First-principles data

Compound, Space group, Functional, net spin moment [Bohr magnetons per atom]
tetragonal RhRuBaB2, "I-4m2, no. 119", r2SCAN meta-GGA, 0.0